Computed values

We ran r2SCAN+SOC on As₂BaCdCu (I-4m2, #119) and found that its formation enthalpy is -0.61 eV per atom.
When Prussian blue analogue C₆CdN₆Pd is calculated with r²SCAN, the formation enthalpy is 0.46 eV per atom.
When Cu₃F₁₂RuTl₂ (C2/m, #12) is calculated with r²SCAN, the formation enthalpy is -1.93 eV per atom.
When LiZr₃ (Pmmn, #59) is calculated with GGA-PBEsol, the formation enthalpy is 0.22 eV per atom.
When Ba₂Bi₂Mg (Cmc2₁, #36) is calculated with r2SCAN+rVV10, the formation enthalpy is -1.02 eV per atom.
We ran r²SCAN on GaIr₄Sc₅ (P4/mmm, #123) and found that its formation enthalpy is -1.03 eV per atom.
When InSiTe₃ (C2/m, #12) is calculated with MACE-MPA-0+D3(BJ) (machine-learned potential), the formation enthalpy is -0.20 eV per atom.
When B₂Hg₂PrRh₄ (P6/mmm, #191) is calculated with r²SCAN, the formation enthalpy is -0.54 eV per atom.
We ran DFT-LDA on Ag4Sn (C2/m) (remark: doubtful: it includes the strain energy of another functional's geometry) and found that its formation enthalpy is 0.00 eV per atom.
When CaNpO₆Rb₂ (Fm-3m, #225) is calculated with r²SCAN, the formation enthalpy is -2.47 eV per atom.
When Ruddlesden-Popper Ba₂S₄Zr is calculated with vdW-DF2, the formation enthalpy is -2.14 eV per atom.
We ran r²SCAN on As₂GeNi₇ (I4/mmm, #139) and found that its formation enthalpy is -0.23 eV per atom.
When V2MoO8 (P1) (P1 order) is calculated with r²SCAN, the formation enthalpy is -2.33 eV per atom.
We ran optPBE-vdW on AgAu₄Sn₃ (Pmm2, #25) and found that its formation enthalpy is -0.10 eV per atom.
We ran GGA-PBEsol on BaBiPt (P-6m2, #187) and found that its formation enthalpy is -0.74 eV per atom.
When In₈Sn₂Zn (C2/m, #12) is calculated with r²SCAN, the formation enthalpy is 0.07 eV per atom.